formula; space group; case; theory; remark; result; experimental value
Ag2NiInF7; Imma; -; r²SCAN+U; has imaginary modes; "most imaginary phonon frequency -44 cm-1; highest phonon frequency 566 cm-1"; -
Si(110)/tetragonal BaTiO3(100) heterostructure; -; -; r²SCAN+rVV10 with HSE06 band edges; -; "valence offset (film less substrate) 2.42 eV; conduction offset (film less substrate) 0.25 eV"; -
AlZr; P-3m1; -; r²SCAN; -; computed band gap 0.00 eV; AlZr (Cmcm): band gap = 0 eV (metallic, no gap)
Zr3TiPd2; P4mm; -; r²SCAN; -; electrons outside the atoms per formula unit 0.27; -
Ti2Ni2RhIrGa2; P-4m2; -; r²SCAN; -; "elastic constant (C11) 323 GPa; elastic constant (C12) 98.5 GPa; elastic constant (C13) 188 GPa; elastic constant (C33) 233 GPa; elastic constant (C44) 111 GPa; elastic constant (C66) 22.7 GPa"; -
LiCl(100)/CaSO4(010); -; -; r²SCAN+rVV10; -; "work of separation 0.348 J/m²; shortest distance across 2.09 Å; interface dipole 0.201 eV"; -
Cs4HSeBr; I4mm; -; r²SCAN+rVV10 shifted to the HSE06 gap; -; "onset of direct absorption at 1 per μm 3.03 eV; computed onset above band gap 0.11 eV; onset of direct absorption at 10 per μm 3.93 eV; direct absorption at 589 nm 0.00 per μm; efficiency of an ideal solar cell 0.5 μm thick by direct absorption 3.9 %"; -
calcium orthostannate (Ca2SnO4); Imma; -; r²SCAN; -; "electron Frohlich coupling 1.66; electron polaron binding 115 meV; electron polaron mass 0.52 m_e; hole Frohlich coupling 3.58; hole polaron binding 257 meV; hole polaron mass 4.2 m_e"; -
La2PtAl3; R-3m; -; r²SCAN; -; "lattice constant a 5.666 Å; lattice constant c 13.70 Å"; -
Ni2Mn3V(PO4)6; P1; -; HSE06; -; "sizes of the largest moments within atomic spheres (Mn) 3.30 μB; sizes of the largest moments within atomic spheres (Ni) 1.75 μB; sizes of the largest moments within atomic spheres (V) 0.79 μB"; -
Ni4Cu5; I4/mmm; -; r²SCAN; -; "states at the Fermi level per eV per atom of its element (Ni 3d) 0.87; states at the Fermi level per eV per atom of its element (Cu 3d) 0.15"; -
Ni2CuAl; I4/mmm; -; r²SCAN; -; resistivity times mean free path along worst axis 14.2 ×10⁻¹⁶ Ω m²; -
InGa3P2Sb2; Pm; -; HSEsol; -; volume 24.9 Å³/atom; -
SrNiSn2Ge; I4mm; -; r²SCAN; -; "nearest neighbours (Ni–Ge) 2.31 Å; nearest neighbours (Ni–Sn) 2.57 Å; nearest neighbours (Sr–Ge) 3.35 Å"; -
MgIrZn; Imma; -; PET-OMat-S (machine-learned potential); -; volume 16.1 Å³/atom; -
Ag3CuSb3Se8; R-3m; recoil-free γ-ray resonance absorption by antimony-121; r²SCAN; -; "isomer shift against InSb (Sb) -5.63 mm/s; quadrupole coupling (Sb) -1.88 mm/s; field gradient Vzz (Sb) 4.28 ×10²¹ V/m²; field gradient's asymmetry (Sb) 0.23"; -
Sc2MoAl3; R-3m; hafnium dopant on a scandium site, 1 out of 16; r²SCAN+D3(BJ)-ATM; -; substitution energy 0.03 eV; -
WMnFeAl; F-43m; -; PBEsol; -; lowest optical phonon at the zone centre (negative if imaginary) 186.7 cm⁻¹; -
titanium diselenide (TiSe2); Pbcn; biaxially strained by -2.4% in the (001) plane; PBEsol; without LO-TO splitting; top optical phonon 327 cm-1; -
K2VCl6; Immm; -; HSE06; -; computed least direct gap 2.24 eV; -
C4H32Ca3O26P2; P-1; -; r²SCAN+rVV10; -; "hole mass (at 17° from b) 4.0 m_e; hole mass (at 7° from [11−1]) 6.2 m_e; hole mass (at 31° from [1−11]) 34 m_e"; -
FrCs3Br4; Cmmm; biaxially strained by -0.75% in the (010) plane; DD-RSH-CAM; -; computed band gap 7.45 eV; -
Sc5GeSe5; C2/m; -; r²SCAN; -; "field gradient Vzz (Ge) 2.05 ×10²¹ V/m²; field gradient's asymmetry (Ge) 0.26; quadrupole coupling size (Ge) 9.74 MHz; highest NQR line (Ge) 1.61 MHz"; -
Zr8O2N3; C2/m; -; r²SCAN; -; "elastic constant (C11) 320 GPa; elastic constant (C12) 102 GPa; elastic constant (C13) 129 GPa; elastic constant (C22) 336 GPa; elastic constant (C23) 121 GPa; elastic constant (C33) 321 GPa"; -